With r2SCAN, we obtain for Ge3 Hf3 V2 in No. 193 a PDOS(EF) of hafnium 5d orbitals per eV per atom of Hf of 0.49, a PDOS(EF) of vanadium 3d orbitals per eV per atom of V of 0.64, a PDOS(EF) of germanium 4s orbitals per eV per atom of Ge of 0.005 and a PDOS(EF) of germanium 4p orbitals per eV per atom of Ge of 0.056.
With r2SCAN, we obtain for Ba2 In5 Mg3 in No. 115 a PDOS(EF) of barium 5d orbitals per eV per atom of Ba of 0.63, a PDOS(EF) of indium 5s orbitals per eV per atom of In of 0.056 and a PDOS(EF) of indium 5p orbitals per eV per atom of In of 0.41.
Calculations on Ag4 Ba1 Zn2 in No. 139 with r2SCAN yield a PDOS(EF) of barium 5d orbitals per eV per atom of Ba of 0.76, a PDOS(EF) of silver 4d orbitals per eV per atom of Ag of 0.029 and a PDOS(EF) of zinc 3d orbitals per eV per atom of Zn of 0.005.
Calculations on Ba3Au2Zn4 in C2/m with r2SCAN yield a PDOS(EF) of barium 5d orbitals per eV per atom of Ba of 0.85, a PDOS(EF) of gold 5d orbitals per eV per atom of Au of 0.042 and a PDOS(EF) of zinc 3d orbitals per eV per atom of Zn of 0.005.
Calculations on ordered ScMg0.8Zn0.2 in No. 123 with r2SCAN yield a PDOS(EF) of scandium 3d orbitals per eV per atom of Sc of 1.38 and a PDOS(EF) of zinc 3d orbitals per eV per atom of Zn of 0.024.
With r2SCAN, we obtain for B1 C1 Co2 Sc1 in No. 63 a PDOS(EF) of scandium 3d orbitals per eV per atom of Sc of 0.44, a PDOS(EF) of cobalt 3d orbitals per eV per atom of Co of 0.85, a PDOS(EF) of boron 2p orbitals per eV per atom of B of 0.17 and a PDOS(EF) of carbon 2p orbitals per eV per atom of C of 0.25.
With r2SCAN, we obtain for Ga3 Y2 Zn5 in No. 115 a PDOS(EF) of yttrium 4d orbitals per eV per atom of Y of 0.76, a PDOS(EF) of zinc 3d orbitals per eV per atom of Zn of 0.010, a PDOS(EF) of gallium 4s orbitals per eV per atom of Ga of 0.029 and a PDOS(EF) of gallium 4p orbitals per eV per atom of Ga of 0.22.
With r2SCAN, we obtain for Co2Se3 in R-3c a PDOS(EF) of cobalt 3d orbitals per eV per atom of Co of 0.33 and a PDOS(EF) of selenium 4p orbitals per eV per atom of Se of 0.099.
Calculations on SrCuIn in C2/m with r2SCAN yield a PDOS(EF) of strontium 4d orbitals per eV per atom of Sr of 0.54, a PDOS(EF) of copper 3d orbitals per eV per atom of Cu of 0.098, a PDOS(EF) of indium 5s orbitals per eV per atom of In of 0.054 and a PDOS(EF) of indium 5p orbitals per eV per atom of In of 0.74.
Calculations on Au1 Mn2 Rh1 in No. 47 with r2SCAN yield a PDOS(EF) of manganese 3d orbitals per eV per atom of Mn of 0.066, a PDOS(EF) of rhodium 4d orbitals per eV per atom of Rh of 0.12 and a PDOS(EF) of gold 5d orbitals per eV per atom of Au of 0.019.
Calculations on Co1 Fe1 Ir1 Nb1 in No. 47 with r2SCAN yield a PDOS(EF) of niobium 4d orbitals per eV per atom of Nb of 0.32, a PDOS(EF) of iron 3d orbitals per eV per atom of Fe of 0.78, a PDOS(EF) of cobalt 3d orbitals per eV per atom of Co of 0.90 and a PDOS(EF) of iridium 5d orbitals per eV per atom of Ir of 0.32.
Calculations on Au1 Ba1 Bi2 Pd1 in No. 11 with r2SCAN+rVV10 yield a PDOS(EF) of barium 5d orbitals per eV per atom of Ba of 0.34, a PDOS(EF) of palladium 4d orbitals per eV per atom of Pd of 0.34, a PDOS(EF) of gold 5d orbitals per eV per atom of Au of 0.090, a PDOS(EF) of bismuth 6s orbitals per eV per atom of Bi of 0.037 and a PDOS(EF) of bismuth 6p orbitals per eV per atom of Bi of 0.52.
Calculations on Ba2 Bi1 In3 Pt4 in No. 115 with r2SCAN yield a PDOS(EF) of barium 5d orbitals per eV per atom of Ba of 0.31, a PDOS(EF) of platinum 5d orbitals per eV per atom of Pt of 0.20, a PDOS(EF) of indium 5s orbitals per eV per atom of In of 0.084, a PDOS(EF) of indium 5p orbitals per eV per atom of In of 0.40, a PDOS(EF) of bismuth 6s orbitals per eV per atom of Bi of 0.034 and a PDOS(EF) of bismuth 6p orbitals per eV per atom of Bi of 0.33.
With r2SCAN, we obtain for Pt12 Rh1 Sn3 in No. 123 a PDOS(EF) of rhodium 4d orbitals per eV per atom of Rh of 1.90, a PDOS(EF) of platinum 5d orbitals per eV per atom of Pt of 0.72, a PDOS(EF) of tin 5s orbitals per eV per atom of Sn of 0.074 and a PDOS(EF) of tin 5p orbitals per eV per atom of Sn of 0.13.
Calculations on C3 In3 Ti2 V4 in No. 15 with r2SCAN yield a PDOS(EF) of titanium 3d orbitals per eV per atom of Ti of 0.70, a PDOS(EF) of vanadium 3d orbitals per eV per atom of V of 1.22, a PDOS(EF) of indium 5s orbitals per eV per atom of In of 0.015, a PDOS(EF) of indium 5p orbitals per eV per atom of In of 0.14 and a PDOS(EF) of carbon 2p orbitals per eV per atom of C of 0.042.
Calculations on Pr1 S6 Tb1 Yb2 in No. 11 with r2SCAN+rVV10 yield a PDOS(EF) of praseodymium 5d orbitals per eV per atom of Pr of 0.030, a PDOS(EF) of terbium 5d orbitals per eV per atom of Tb of 0.025, a PDOS(EF) of ytterbium 5d orbitals per eV per atom of Yb of 0.026, a PDOS(EF) of ytterbium 4f orbitals per eV per atom of Yb of 1.81 and a PDOS(EF) of sulfur 3p orbitals per eV per atom of S of 0.18.
Calculations on In9 Sc1 Y2 in No. 123 with r2SCAN yield a PDOS(EF) of yttrium 4d orbitals per eV per atom of Y of 0.53, a PDOS(EF) of scandium 3d orbitals per eV per atom of Sc of 0.72, a PDOS(EF) of indium 5s orbitals per eV per atom of In of 0.13 and a PDOS(EF) of indium 5p orbitals per eV per atom of In of 0.27.
Calculations on Rh2 Sb2 Sc1 in No. 59 with r2SCAN yield a PDOS(EF) of scandium 3d orbitals per eV per atom of Sc of 0.45, a PDOS(EF) of rhodium 4d orbitals per eV per atom of Rh of 0.52, a PDOS(EF) of antimony 5s orbitals per eV per atom of Sb of 0.043 and a PDOS(EF) of antimony 5p orbitals per eV per atom of Sb of 0.37.
With r2SCAN, we obtain for Ca3 Ge4 Ir4 in No. 217 a PDOS(EF) of calcium 3d orbitals per eV per atom of Ca of 0.40, a PDOS(EF) of iridium 5d orbitals per eV per atom of Ir of 0.61, a PDOS(EF) of germanium 4s orbitals per eV per atom of Ge of 0.064 and a PDOS(EF) of germanium 4p orbitals per eV per atom of Ge of 0.42.
Calculations on C1 Nb1 Sn1 Ti1 in No. 186 with r2SCAN yield a PDOS(EF) of titanium 3d orbitals per eV per atom of Ti of 0.95, a PDOS(EF) of niobium 4d orbitals per eV per atom of Nb of 1.04, a PDOS(EF) of tin 5s orbitals per eV per atom of Sn of 0.044, a PDOS(EF) of tin 5p orbitals per eV per atom of Sn of 0.22 and a PDOS(EF) of carbon 2p orbitals per eV per atom of C of 0.074.
Calculations on Sc5 Y1 in No. 155 with r2SCAN yield a PDOS(EF) of yttrium 4d orbitals per eV per atom of Y of 0.70 and a PDOS(EF) of scandium 3d orbitals per eV per atom of Sc of 0.76.
Calculations on Ga1 Hf1 V1 in No. 74 with r2SCAN yield a PDOS(EF) of hafnium 5d orbitals per eV per atom of Hf of 0.82, a PDOS(EF) of vanadium 3d orbitals per eV per atom of V of 0.59, a PDOS(EF) of gallium 4s orbitals per eV per atom of Ga of 0.013 and a PDOS(EF) of gallium 4p orbitals per eV per atom of Ga of 0.11.
Calculations on Ca3 N6 U1 Zr2 in No. 12 with r2SCAN yield a PDOS(EF) of calcium 3d orbitals per eV per atom of Ca of 0.25, a PDOS(EF) of uranium 6d orbitals per eV per atom of U of 0.14, a PDOS(EF) of uranium 5f orbitals per eV per atom of U of 0.83, a PDOS(EF) of zirconium 4d orbitals per eV per atom of Zr of 0.53 and a PDOS(EF) of nitrogen 2p orbitals per eV per atom of N of 0.037.
With r2SCAN, we obtain for Se1 Sn3 Ti5 in No. 193 a PDOS(EF) of titanium 3d orbitals per eV per atom of Ti of 0.91, a PDOS(EF) of tin 5s orbitals per eV per atom of Sn of 0.003, a PDOS(EF) of tin 5p orbitals per eV per atom of Sn of 0.056 and a PDOS(EF) of selenium 4p orbitals per eV per atom of Se of 0.051.
Calculations on Hf2Rh3Zn2 in C2/m with r2SCAN yield a PDOS(EF) of hafnium 5d orbitals per eV per atom of Hf of 0.47, a PDOS(EF) of rhodium 4d orbitals per eV per atom of Rh of 0.24 and a PDOS(EF) of zinc 3d orbitals per eV per atom of Zn of 0.009.
Calculations on TiTaTe4 in P2/m with r2SCAN+rVV10 yield a PDOS(EF) of titanium 3d orbitals per eV per atom of Ti of 1.25, a PDOS(EF) of tantalum 5d orbitals per eV per atom of Ta of 1.08, a PDOS(EF) of tellurium 5s orbitals per eV per atom of Te of 0.006 and a PDOS(EF) of tellurium 5p orbitals per eV per atom of Te of 0.18.
Calculations on Ag1 Cu3 in No. 11 with r2SCAN yield a PDOS(EF) of copper 3d orbitals per eV per atom of Cu of 0.096 and a PDOS(EF) of silver 4d orbitals per eV per atom of Ag of 0.049.
Calculations on As2 Ru1 Sr1 Ta1 in No. 119 with r2SCAN yield a PDOS(EF) of strontium 4d orbitals per eV per atom of Sr of 0.17, a PDOS(EF) of tantalum 5d orbitals per eV per atom of Ta of 0.79, a PDOS(EF) of ruthenium 4d orbitals per eV per atom of Ru of 1.09, a PDOS(EF) of arsenic 4s orbitals per eV per atom of As of 0.026 and a PDOS(EF) of arsenic 4p orbitals per eV per atom of As of 0.19.
With r2SCAN, we obtain for Au2 Cu4 Pt1 in No. 139 a PDOS(EF) of platinum 5d orbitals per eV per atom of Pt of 0.26, a PDOS(EF) of copper 3d orbitals per eV per atom of Cu of 0.14 and a PDOS(EF) of gold 5d orbitals per eV per atom of Au of 0.079.
With r2SCAN, we obtain for In2 Ir2 Mg3 in No. 166 a PDOS(EF) of iridium 5d orbitals per eV per atom of Ir of 0.54, a PDOS(EF) of indium 5s orbitals per eV per atom of In of 0.064 and a PDOS(EF) of indium 5p orbitals per eV per atom of In of 0.56.
With r2SCAN, we obtain for cubic GaV4S8 a PDOS(EF) of gallium 4s orbitals per eV per atom of Ga of 0.007, a PDOS(EF) of gallium 4p orbitals per eV per atom of Ga of 0.014, a PDOS(EF) of vanadium 3d orbitals per eV per atom of V of 0.54 and a PDOS(EF) of sulfur 3p orbitals per eV per atom of S of 0.048.
Calculations on In4 Pd5 Ti1 in No. 123 with r2SCAN yield a PDOS(EF) of titanium 3d orbitals per eV per atom of Ti of 1.13, a PDOS(EF) of palladium 4d orbitals per eV per atom of Pd of 0.20, a PDOS(EF) of indium 5s orbitals per eV per atom of In of 0.072 and a PDOS(EF) of indium 5p orbitals per eV per atom of In of 0.32.